Computed values

1. CaMnP2O7 (P21/c): r2SCAN+U average volume of calcium atoms by Bader partitioning 12.2 Å^3, average volume of manganese atoms by Bader partitioning 10.5 Å^3, average volume of phosphorus atoms by Bader partitioning 2.8 Å^3, average volume of oxygen atoms by Bader partitioning 15.1 Å^3
2. Ni2AsTe (P-6m2): r²SCAN average volume of nickel atoms by Bader partitioning 11.6 Å^3, average volume of arsenic atoms by Bader partitioning 18.8 Å^3, average volume of tellurium atoms by Bader partitioning 22.7 Å^3
3. Li4FeW3O12 (P2): r2SCAN+U average volume of lithium atoms by Bader partitioning 3.2 Å^3, average volume of iron atoms by Bader partitioning 9.5 Å^3, average volume of tungsten atoms by Bader partitioning 8.8 Å^3, average volume of oxygen atoms by Bader partitioning 14.1 Å^3
4. CsRb2ThI8 (P2/m): r2SCAN+rVV10 average volume of cesium atoms by Bader partitioning 43.0 Å^3, average volume of rubidium atoms by Bader partitioning 29.0 Å^3, average volume of thorium atoms by Bader partitioning 22.8 Å^3, average volume of iodine atoms by Bader partitioning 51.9 Å^3
5. ScPdGe (P-6m2): r²SCAN average volume of scandium atoms by Bader partitioning 11.0 Å^3, average volume of palladium atoms by Bader partitioning 21.0 Å^3, average volume of germanium atoms by Bader partitioning 19.8 Å^3
6. AgZn2Cl5 (Cmcm): r2SCAN+rVV10 average volume of silver atoms by Bader partitioning 23.1 Å^3, average volume of zinc atoms by Bader partitioning 12.4 Å^3, average volume of chlorine atoms by Bader partitioning 29.8 Å^3
7. Cu4Au5Ga (P4/mmm): r²SCAN average volume of copper atoms by Bader partitioning 10.9 Å^3, average volume of gold atoms by Bader partitioning 18.6 Å^3, average volume of gallium atoms by Bader partitioning 12.6 Å^3
8. Rb2NaAl2(PO4)3 (P21/c): r²SCAN average volume of rubidium atoms by Bader partitioning 26.3 Å^3, average volume of sodium atoms by Bader partitioning 8.4 Å^3, average volume of aluminum atoms by Bader partitioning 3.5 Å^3, average volume of phosphorus atoms by Bader partitioning 2.7 Å^3, average volume of oxygen atoms by Bader partitioning 17.1 Å^3
9. Sr2RhTiO6 (Fm-3m): r²SCAN average volume of strontium atoms by Bader partitioning 15.5 Å^3, average volume of rhodium atoms by Bader partitioning 10.2 Å^3, average volume of titanium atoms by Bader partitioning 6.7 Å^3, average volume of oxygen atoms by Bader partitioning 11.9 Å^3
10. C22H18Br4O4 (C2/m): r2SCAN+rVV10 average volume of carbon atoms by Bader partitioning 8.8 Å^3, average volume of hydrogen atoms by Bader partitioning 6.2 Å^3, average volume of oxygen atoms by Bader partitioning 15.4 Å^3, average volume of bromine atoms by Bader partitioning 33.4 Å^3
11. RaPuCl6 (R-3): r2SCAN+U average volume of radium atoms by Bader partitioning 33.6 Å^3, average volume of plutonium atoms by Bader partitioning 18.0 Å^3, average volume of chlorine atoms by Bader partitioning 35.7 Å^3
12. TaW3 (Cmcm): r²SCAN average volume of tantalum atoms by Bader partitioning 14.1 Å^3, average volume of tungsten atoms by Bader partitioning 17.1 Å^3